Computed values

r2SCAN shifted to the HSE06 gap + SOC run on cubic TaTl3Se4 in I-43m finished: direct-transition absorption coefficient α(589 nm) = 0.00 per μm, ideal solar conversion efficiency of a 0.5 micron thick PV cell without phonon-assisted absorption = 11.7 %
r2SCAN run on La6Pt13In4 in Im-3m finished: ε_1 at 633 nm = -1.2, ε″(633 nm) = 19
r2SCAN run on monoclinic TaLaBa2O6 in C2/m finished: enthalpy of formation = -3.4 eV atom⁻¹
r2SCAN run on PdKRb2F6 in I4/m, neutral K antisite on the Rb site, 30-site supercell, all Δμ = 0 relative to the elemental phases finished: defect formation energy = 0.1 eV
PET-OMat-S (machine-learned potential) run on rhombohedral GaIn3Sc3N7 in R3m, biaxially strained by -1% in the (0001) plane finished: strain energy = 3.191 meV atom⁻¹, direction-averaged in-plane stress σ_ip (positive for tension) = -4.354 GPa
r2SCAN run on orthorhombic Ni5CaSi2 in Immm finished: plasma frequency ω_p = 3.83 eV, rms electron group velocity at E_F = 3.77 ×10⁵ m/s, ρλ = 13.9 ×10⁻¹⁶ Ω m², ω_p,min = 2.87 eV, maximum Drude plasma frequency = 5.03 eV, ρλ product along the best axis = 8.23 ×10⁻¹⁶ Ω m²
r2SCAN+U run on cubic NbFeBa2O6 in Fm-3m, evaluated at temperature T = 300 K finished: 50% thermal conductivity accumulation frequency = 85 cm-1, 90% thermal conductivity accumulation frequency = 266 cm-1
r2SCAN run on hexagonal GaIrHf in P-62m finished: principal EFG component V_zz at the Ga site = 6.33 ×10²¹ V/m², asymmetry parameter of the electric field gradient at Ga = 0.04